Computed values

## β-SbO2
PBEsol results
cell volume: 304.8 Å³
number of atoms in the cell: 24

## tetragonal AgZnPO4 (I-4, no. 82)
r²SCAN+rVV10 results
volume of the conventional unit cell (14 atoms): 195.7 Å³
volume per atom: 13.98 Å³

## orthorhombic CaHf23N12 (Pmm2, no. 25)
PBEsol results
unit cell volume (36 atoms): 547.9 Å³

## hexagonal diamond Si (P63/mmc)
TPSS results
unit cell volume: 80.93 Å³
number of atoms in the cell: 4

## rhombohedral Li2NbPO6 (R3, no. 146)
SevenNet-0 (machine-learned potential) results
cell volume V (hexagonal axes): 299.8 Å³
number of atoms in the cell: 30

## tetragonal Pt2Cu2Zn (I4/mmm, no. 139)
r²SCAN results
volume of the conventional unit cell: 132.9 Å³
number of formula units Z: 2
volume per atom: 13.29 Å³

## monoclinic Pd3Ni7 (C2/m, no. 12)
EAM (force field) results
conventional cell volume (Z = 2): 245.0 Å³

## PbMn2O6 (P-31m)
r²SCAN+rVV10 results
cell volume (Z = 1): 95.40 Å³

## orthorhombic TiPN3 (Amm2, no. 38)
r²SCAN results
cell volume V: 127.2 Å³
number of atoms in the cell: 10

## Ge3SnSi2N8 (Pm)
PBEsol+D3 results
unit-cell volume: 173.0 Å³
number of formula units Z: 1

## orthorhombic HfZr2Ta3Mn6 (Cmmm, no. 65)
SevenNet-l3i5 (machine-learned potential) results
volume of the conventional unit cell: 372.3 Å³
number of atoms in the cell: 24

## CuAu-type InGaAs2
MACE-MPA-0 (machine-learned potential) results
unit-cell volume: 107.1 Å³
number of formula units Z: 1

## rhombohedral In4SeS2 (R-3m, no. 166)
r²SCAN+rVV10 results
cell volume (hexagonal axes, 21 atoms): 506.6 Å³

## orthorhombic Ti4MoSi3 (Cmmm, no. 65)
PET-OMAD-S (machine-learned potential) results
cell volume: 231.7 Å³
number of formula units Z: 2

## CuPt-ordered Ga2PAs (R3m)
PBEsol results
cell volume (hexagonal axes, 12 atoms): 256.1 Å³

## monoclinic Cs2K3LiF6 (C2, no. 5)
r²SCAN results
volume of the unit cell (24 atoms): 491.5 Å³
volume per atom: 20.48 Å³

## trigonal HgSn2Se2Te (P3m1, no. 156)
PET-OMAD-S (machine-learned potential) results
unit cell volume (Z = 1): 158.2 Å³

## MnBi (P63/mmc)
PBEsol results
volume of the unit cell (Z = 2): 87.01 Å³
volume per atom: 21.75 Å³

## rhombohedral ZnSiN2 (R-3m, no. 166)
SevenNet-l3i5 (machine-learned potential) results
volume of the unit cell (hexagonal axes): 106.5 Å³
number of atoms in the cell: 12

## monoclinic GaSb3S3Te3 (Pm, no. 6)
r²SCAN+D3(BJ) results
unit-cell volume: 274.8 Å³
number of formula units Z: 1
volume per atom: 27.48 Å³

## T′-Nd2CuO4
HSEsol results
cell volume: 185.6 Å³
number of formula units Z: 2

## trigonal W2MoGeC4 (P3m1, no. 156)
r²SCAN+rVV10 results
unit cell volume: 99.99 Å³
number of formula units Z: 1

## Ti6PtGa (Pm-3)
r²SCAN results
cell volume V: 128.0 Å³
number of atoms in the cell: 8
volume per atom: 16.01 Å³

## TiTaRu2 (P4/mmm)
MACE-MPA-0 (machine-learned potential) results
volume of the unit cell (Z = 1): 60.61 Å³